r2SCAN predicts that tetragonal Ba1 Rh1 Sn5 (space group P4/mmm) has an EFG V$_{zz}$ (Ba) of 3.64 ×10²¹ V/m², a Ba quadrupolar asymmetry parameter η$_{Q}$ of 0.00, a Ba quadrupolar coupling constant C$_{Q}$ (absolute value) of 20.8 MHz and a highest Ba NQR frequency of 10.4 MHz.
r2SCAN+rVV10 predicts that Rb3PrAc2S6 (space group C2/m) has an EFG V$_{zz}$ (Ac) of 14.7 ×10²¹ V/m² and an Ac quadrupolar asymmetry parameter η$_{Q}$ of 0.17.
r2SCAN predicts that monoclinic I3 La5 O10 Te2 (space group C2/m) has an EFG V$_{zz}$ (Te) of -46.4 ×10²¹ V/m² and a Te quadrupolar asymmetry parameter η$_{Q}$ of 0.16.
r2SCAN+rVV10 gives Rb3Sc2PaS6 (space group C2/m) an EFG V$_{zz}$ (Sc) of 0.26 ×10²¹ V/m², a Sc quadrupolar asymmetry parameter η$_{Q}$ of 0.12, a Sc quadrupolar coupling constant C$_{Q}$ (absolute value) of 1.38 MHz and a highest Sc NQR frequency of 0.296 MHz.
r2SCAN predicts that orthorhombic Co1 Si1 Y1 (space group Pnma) has an EFG V$_{zz}$ (Si) of 1.33 ×10²¹ V/m² and a Si quadrupolar asymmetry parameter η$_{Q}$ of 0.71.
r2SCAN gives Sc6AsN2S3 (space group C2/m) an EFG V$_{zz}$ (As) of 1.11 ×10²¹ V/m², an As quadrupolar asymmetry parameter η$_{Q}$ of 0.87, an As quadrupolar coupling constant C$_{Q}$ (absolute value) of 8.35 MHz, a highest As NQR frequency of 4.67 MHz, an EFG V$_{zz}$ (N) of -1.04 ×10²¹ V/m² and a N quadrupolar asymmetry parameter η$_{Q}$ of 0.43.
r2SCAN+rVV10 predicts that monoclinic Al2 As3 Cs3 (space group P2$_{1}$/m) has an EFG V$_{zz}$ (Al) of -1.85 ×10²¹ V/m², an Al quadrupolar asymmetry parameter η$_{Q}$ of 0.69, an Al quadrupolar coupling constant C$_{Q}$ (absolute value) of 6.55 MHz and a highest Al NQR frequency of 1.82 MHz.
r2SCAN gives cubic F6 O4 Pb1 Zr3 (space group Fm-3m) an EFG V$_{zz}$ (Pb) of 0.00 ×10²¹ V/m², an EFG V$_{zz}$ (Zr) of 4.61 ×10²¹ V/m², a Zr quadrupolar asymmetry parameter η$_{Q}$ of 0.00, a Zr quadrupolar coupling constant C$_{Q}$ (absolute value) of 19.6 MHz, a highest Zr NQR frequency of 5.89 MHz and an EFG V$_{zz}$ (O) of 1.09 ×10²¹ V/m².
r2SCAN gives orthorhombic Eu1 In4 Ir1 (space group Cmcm) an EFG V$_{zz}$ (Eu) of 10.5 ×10²¹ V/m², a Eu quadrupolar asymmetry parameter η$_{Q}$ of 0.11, a Eu quadrupolar coupling constant C$_{Q}$ (absolute value) of 230 MHz and a highest Eu NQR frequency of 68.7 MHz.
r2SCAN predicts that NbVCAs (space group P63mc) has an EFG V$_{zz}$ (Nb) of 2.42 ×10²¹ V/m², a Nb quadrupolar asymmetry parameter η$_{Q}$ of 0.00, a Nb quadrupolar coupling constant C$_{Q}$ (absolute value) of 18.7 MHz, a highest Nb NQR frequency of 3.12 MHz, an EFG V$_{zz}$ (V) of 0.77 ×10²¹ V/m² and a V quadrupolar asymmetry parameter η$_{Q}$ of 0.00.
r2SCAN+rVV10 gives tetragonal Na4 S1 Se1 (space group I4$_{1}$/amd) an EFG V$_{zz}$ (Na) of -0.097 ×10²¹ V/m², a Na quadrupolar asymmetry parameter η$_{Q}$ of 0.77, a Na quadrupolar coupling constant C$_{Q}$ (absolute value) of 0.244 MHz, a highest Na NQR frequency of 0.134 MHz, an EFG V$_{zz}$ (Se) of -0.59 ×10²¹ V/m² and a Se quadrupolar asymmetry parameter η$_{Q}$ of 0.00.
r2SCAN+rVV10 gives YInTe2 (space group Amm2) an EFG V$_{zz}$ (Y) of 1.38 ×10²¹ V/m², an Y quadrupolar asymmetry parameter η$_{Q}$ of 0.54, an EFG V$_{zz}$ (In) of -11.9 ×10²¹ V/m², an In quadrupolar asymmetry parameter η$_{Q}$ of 0.56, an In quadrupolar coupling constant C$_{Q}$ (absolute value) of 222 MHz and a highest In NQR frequency of 36.0 MHz.